Computed values

## RuAsP [Pmn21]
DFT-r2SCAN results
non-polar reference's energy above the crystal: 621 meV/atom

## BaSrMgSbP [Cmc21]
r2SCAN+rVV10 results
rms displacement at 298 K (P, a): 0.089 Å
rms displacement at 298 K (P, b): 0.105 Å
rms displacement at 298 K (P, c): 0.113 Å

## LaFeF<sub>6</sub> [Fm-3m], biaxial ε<sub>∥</sub> = +0.8%, (110) plane
PBEsol+DMFT results
largest lasting moment of a d shell in the paramagnet: 4.811 μB
largest instantaneous moment of a d shell: 4.829 μB

## V5Au [Cmmm]
DFT-r2SCAN results
calculated band gap: 0.00 eV